Calculated properties

| Formula | Symmetry | Functional | Magnetization M [μB/atom] |
|---|---|---|---|
| Lu4C3 | I-43d | r²SCAN+rVV10 | 0.00 |
| CsScMnBr6 | P312 | r²SCAN+rVV10 | 0.56 |
| HgMnF₄ | I4₁md, #109 | r²SCAN+U | 0.00 |
| Yb₂O₂S (ytterbium oxysulfide) | P-3m1, #164 | r²SCAN | 0.00 |